Computed values

With HSE06 hybrid DFT, we obtain for Mo₂Ca₂Sr₃BaO₁₂ [R3m] an electronic contribution to the dielectric constant of 4.07, a refractive index n of 2.02, a birefringence of 0.011, a normal-incidence reflectance below the band gap of 0.114 and a clamped-ion polarisability of 34.4 Å³ per formula unit.

Calculations on NaN₄H₁₂B [Cc] with HSE06 hybrid DFT yield an electronic contribution to the dielectric constant of 2.30, a refractive index n of 1.52, a birefringence of 0.018, a normal-incidence reflectance below the band gap of 0.042 and a clamped-ion polarisability of 10.8 Å³ per formula unit.

Calculations on Sn₂Yb₂O₇ [Fd-3m] with HSE06 hybrid DFT yield an electronic contribution to the dielectric constant of 3.88, a refractive index n of 1.97, a birefringence of 0.000, a normal-incidence reflectance below the band gap of 0.107 and a clamped-ion polarisability of 16.1 Å³ per formula unit.

Calculations on KHCO3 [P21/c] with HSE06 hybrid DFT yield an electronic contribution to the dielectric constant of 2.20, a refractive index n of 1.48, a birefringence of 0.187, a normal-incidence reflectance below the band gap of 0.038 and a clamped-ion polarisability of 4.96 Å³ per formula unit. Measurements on it find a refractive index of 1.482 (monoclinic, at 589 nm).

With r2SCAN meta-GGA, we obtain for Mo₂BiAgO₈ [I-4] an electronic contribution to the dielectric constant of 5.51, a lattice contribution to the permittivity ε_latt of 61.6, a refractive index n of 2.35, a birefringence of 0.108, a normal-incidence reflectance below the band gap of 0.162 and a clamped-ion polarisability of 23.0 Å³ per formula unit.

Calculations on GaCuTeSe [I2₁2₁2₁] with HSE06 hybrid DFT yield an electronic contribution to the dielectric constant of 8.74, a refractive index n of 2.96, a birefringence of 0.018, a normal-incidence reflectance below the band gap of 0.244 and a clamped-ion polarisability of 16.6 Å³ per formula unit.

With r2SCAN meta-GGA, we obtain for Bi₂BaO₆ [Fddd] an electronic contribution to the dielectric constant of 4.08, a lattice contribution to the permittivity ε_latt of 7.99, a refractive index n of 2.02, a birefringence of 0.117, a normal-incidence reflectance below the band gap of 0.114 and a clamped-ion polarisability of 18.9 Å³ per formula unit.

With r2SCAN meta-GGA, we obtain for paraelectric SbSI an electronic contribution to the dielectric constant of 8.21. Experimentally, SbSI (phase not stated) has an electronic permittivity of 10 (along c, 295 K).

With HSE06 hybrid DFT, we obtain for Cu2HfS3 [P21/m] an electronic contribution to the dielectric constant of 7.37, a refractive index n of 2.71, a birefringence of 0.238, a normal-incidence reflectance below the band gap of 0.213 and a clamped-ion polarisability of 18.5 Å³ per formula unit.

Calculations on ScBaBSe₄ [P2₁/m] with r2SCAN meta-GGA (remark: has imaginary modes) yield an electronic contribution to the dielectric constant of 6.83, a refractive index n of 2.61, a birefringence of 0.208, a normal-incidence reflectance below the band gap of 0.199, a clamped-ion polarisability of 26.8 Å³ per formula unit and a maximum polar LO phonon wavenumber of 604 cm^-1.

Calculations on SnSr₂Se₃F₂ [Pnma] with HSE06 hybrid DFT yield an electronic contribution to the dielectric constant of 4.71, a refractive index n of 2.17, a birefringence of 0.147, a normal-incidence reflectance below the band gap of 0.136 and a clamped-ion polarisability of 24.3 Å³ per formula unit.

With DFT (PBEsol), we obtain for Sr(NO3)2 [Pa-3] (on the r2SCAN structure) (remark: on the structure from r²SCAN) an electronic contribution to the dielectric constant of 2.59. When it is measured, the electronic permittivity is 2.46.

With r2SCAN+U, we obtain for SrZnV2O7 [P21/c] an electronic contribution to the dielectric constant of 3.76, a minimum optical phonon frequency at q = 0 of 41 cm^-1, a top of the phonon spectrum at Γ with the LO–TO correction applied of 1002 cm^-1, a frequency of the softest polar mode of 41 cm^-1 and a birefringence Δn at zero frequency of 0.507.

With r2SCAN and r2SCAN+rVV10, we obtain for AgBO₂ [C2/c] an electronic contribution to the dielectric constant of 3.59, a lattice contribution to the permittivity ε_latt of 3.34, a refractive index n of 1.89, a birefringence of 0.077, a normal-incidence reflectance below the band gap of 0.095 and a clamped-ion polarisability of 5.28 Å³ per formula unit.

Calculations on AgCaSb [P6₃mc] with r2SCAN and r2SCAN+rVV10 yield an electronic contribution to the dielectric constant of 13.7, a lattice contribution to the permittivity ε_latt of 6.16, a refractive index n of 3.70, a birefringence of 0.022, a normal-incidence reflectance below the band gap of 0.330 and a clamped-ion polarisability of 14.2 Å³ per formula unit.

With HSE06 hybrid DFT, we obtain for VPb₂O₂F₅ [P-1] an electronic contribution to the dielectric constant of 3.45, a refractive index n of 1.86, a birefringence of 0.145, a normal-incidence reflectance below the band gap of 0.090 and a clamped-ion polarisability of 15.5 Å³ per formula unit.

Calculations on AlY₂F₉ [P-3m1] with HSE06 hybrid DFT yield an electronic contribution to the dielectric constant of 1.85, a refractive index n of 1.36, a birefringence of 0.004, a normal-incidence reflectance below the band gap of 0.023 and a clamped-ion polarisability of 10.9 Å³ per formula unit.

Calculations on YKSiS₄ [P2₁] with r2SCAN meta-GGA yield an electronic contribution to the dielectric constant of 4.24, a lattice contribution to the permittivity ε_latt of 5.04, a refractive index n of 2.06, a birefringence of 0.264, a normal-incidence reflectance below the band gap of 0.120 and a clamped-ion polarisability of 21.5 Å³ per formula unit.

With HSE06 hybrid DFT, we obtain for CdGeN₂ [I-42d] an electronic contribution to the dielectric constant of 5.76, a refractive index n of 2.40, a birefringence of 0.030, a normal-incidence reflectance below the band gap of 0.169 and a clamped-ion polarisability of 7.64 Å³ per formula unit.

With r2SCAN meta-GGA, we obtain for K2Sn(OH)6 [R-3] an electronic contribution to the dielectric constant of 2.61, a lattice contribution to the permittivity ε_latt of 3.85, a refractive index n of 1.62, a birefringence of 0.026, a normal-incidence reflectance below the band gap of 0.055 and a clamped-ion polarisability of 13.0 Å³ per formula unit.

With r2SCAN meta-GGA, we obtain for SnZnMgF₆ [P312] an electronic contribution to the dielectric constant of 2.66, a lattice contribution to the permittivity ε_latt of 17.8, a refractive index n of 1.63, a birefringence of 0.014, a normal-incidence reflectance below the band gap of 0.058 and a clamped-ion polarisability of 10.6 Å³ per formula unit.

Calculations on Ti3GeO8 [C222] with r2SCAN meta-GGA yield an electronic contribution to the dielectric constant of 5.42, a lattice contribution to the permittivity ε_latt of 22.3, a refractive index n of 2.33, a birefringence of 0.021, a normal-incidence reflectance below the band gap of 0.159 and a clamped-ion polarisability of 19.1 Å³ per formula unit.

With HSE06 hybrid DFT, we obtain for Be₂Si₂As₃P [C2] an electronic contribution to the dielectric constant of 9.11, a refractive index n of 3.02, a birefringence of 0.029, a normal-incidence reflectance below the band gap of 0.252 and a clamped-ion polarisability of 25.6 Å³ per formula unit.

Calculations on SnTiO₄ [Cm] with HSE06 hybrid DFT yield an electronic contribution to the dielectric constant of 4.69, a refractive index n of 2.17, a birefringence of 0.188, a normal-incidence reflectance below the band gap of 0.136 and a clamped-ion polarisability of 8.94 Å³ per formula unit.